Calculated properties

- monoclinic manganese palladium fluoride MnPd2F6 in C2/m, #12: r2SCAN+U conventional cell volume 248.0 Å³, number of formula units Z 2
- monoclinic Y6CN2 in C2/m, #12: r2SCAN+rVV10 unit cell volume 389.3 Å³, number of atoms in the cell 18
- rock-salt YN in Fm-3m: DFT (PBEsol) conventional cell volume (Z = 4) 114.4 Å³
- Cd2PCl in I-42d: r2SCAN+rVV10 unit cell volume (Z = 4) 436.6 Å³
- orthorhombic scandium bismuth selenide Sc5BiSe4 in Immm, #71: DFT (PBEsol) volume of the unit cell 418.9 Å³, number of formula units Z 2
- Fe5Si in P63/mmc: DFT (r2SCAN) cell volume (12 atoms) 143.2 Å³, volume per atom 11.93 Å³
- orthorhombic Zr2Ti3Al3 intermetallic in F222, #22: DFT (PBEsol) cell volume 559.7 Å³, number of formula units Z 4
- orthorhombic SrMgAl intermetallic in Imma, #74: DFT (r2SCAN) cell volume (12 atoms) 323.5 Å³
- tetragonal MgNbRh2 intermetallic in P4/mmm, #123: DFT (PBEsol) unit cell volume (Z = 1) 60.74 Å³
- monoclinic Si4GeSn3 in Cm, #8: vdW-DF2 volume of the conventional unit cell 452.7 Å³, number of atoms in the cell 16
- monoclinic BaC2 (barium dicarbide) in C2/m, #12: PET-MAD-S 1.6+D3(BJ) (machine-learned potential) unit cell volume (Z = 4) 278.3 Å³
- orthorhombic scandium rhodium copper silicide ScRhCuSi2 in F222, #22: DFT (PBEsol) unit cell volume (20 atoms) 294.2 Å³
- orthorhombic HfZrGe2O8 in C222, #21: DFT (PBE) conventional cell volume 305.3 Å³, number of formula units Z 2
- monoclinic CaAsI in P2_1/m, #11: r2SCAN+rVV10 unit cell volume (Z = 2) 173.5 Å³
- rhombohedral HfSn3S5Se3 in R3m, #160: DFT (r2SCAN) volume of the unit cell (hexagonal axes, 36 atoms) 898.5 Å³
- tetragonal (NO)(ClF4) in I4cm, #108: HSE06+D3 unit cell volume 407.4 Å³, number of formula units Z 4